compound & space group & theory & result \\
\hline
InNaO & P4/mmm, No. 123 & MACE-MPA-0 (machine-learned potential) & conventional cell volume (Z = 1) 50.21 Å³ \\
GeNa$_2$S$_4$Sr & R3c, No. 161 & BEEF-vdW & unit cell volume (hexagonal axes) 3476 Å³; number of atoms in the cell 144 \\